PbMgPuO₆ [P3̄1c, trigonal]; DFT (r2SCAN); mean Bader basin volume (Pb) 17.1 Å³; mean Bader basin volume (Mg) 4.7 Å³; mean Bader basin volume (Pu) 13.1 Å³; mean Bader basin volume (O) 14.3 Å³
rubidium silver bismuth chloride [I4/m, tetragonal]; r2SCAN+rVV10 shifted to the HSE06 gap; onset of direct absorption at 1 per μm 3.96 eV; calculated onset above band gap 0.80 eV; onset of direct absorption at 10 per μm 4.00 eV; direct absorption at 589 nm 0.00 per μm; efficiency of an ideal solar cell 0.5 μm thick by direct absorption 0.0 %
Hf3PtCu2 [P-3m1]; DFT (r2SCAN); elastic constant (C11) 220 GPa; elastic constant (C12) 135 GPa; elastic constant (C13) 109 GPa; elastic constant (C33) 197 GPa; elastic constant (C44) 27.7 GPa; elastic constant (C14) 16.8 GPa
FeRh₅Al₄ [P4/mmm, tetragonal]; DFT (r2SCAN); colour CIELAB (L*) 75; colour CIELAB (a*) 1; colour CIELAB (b*) -2; colour CIELAB (C*) 2
Mg₂MnPd₆ [P4₂/mnm, tetragonal]; DFT (r2SCAN); electrons per atom (filled shells, Mn 3d) 5.5; band centre from the Fermi level (filled shells, Mn 3d) -3.09 eV; electrons per atom (filled shells, Pd 4d) 9.5; band centre from the Fermi level (filled shells, Pd 4d) -2.74 eV
AgHg₂InS₄ [I4̄2m, tetragonal]; r2SCAN+rVV10; mean on site force constant (Ag) 49 N/m; mean on site force constant (Hg) 67 N/m; mean on site force constant (In) 156 N/m; mean on site force constant (S) 123 N/m
C4H12AgCsN2O8S4 [C2/c]; hybrid DFT (HSE06); calculated band gap 5.9 eV
carbon diselenide [P3̄m1, trigonal]; vdW-DF-C09 (remark: doubtful: it includes the strain energy of another functional's geometry); energy relative to the R-3c structure 463.0 meV/atom
B₂PAs [P4̄m2, tetragonal]; DFT-PBEsol; volume 13 Å³/atom
HfTi₂SiC₄ [P3m1, trigonal], under biaxial strain of +1.6% in the (0001) plane; DFT (r2SCAN); strain normal to the (0001) plane -1.804 %
C24H20BCs [I-42m]; DFT (r2SCAN); powder d 0.53 pm/V; largest d with pump and harmonic polarised alike 0.73 pm/V; Miller ratio 0.111 pm/V
VWAs4 [Cm]; DFT (r2SCAN); calculated band gap with spin-orbit coupling 0.00 eV
Tl₂ReCl₆ [Fm3̄m, cubic]; r2SCAN+rVV10; volume 26 Å³/atom
Tb6IrBr10 [P-1]; r2SCAN+rVV10; bulk modulus 22 GPa
Hf₈Pd₃Cu [P4/mmm, tetragonal]; DFT (r2SCAN); width of hyperbolic range 0.00 eV; mean interband ε2 from 800 to 2500 nm 32
CuC₃N₃H₄Br [P1̄, triclinic], negative charge carriers (e⁻); HSE06 + spin-orbit coupling; Seebeck coefficient at 900 K (doping 1e+18 per cm³) -787 μV/K; Seebeck coefficient at 900 K (doping 1e+19 per cm³) -589 μV/K; Seebeck coefficient at 900 K (doping 1e+20 per cm³) -390 μV/K; Seebeck coefficient at 900 K (doping 1e+21 per cm³) -191 μV/K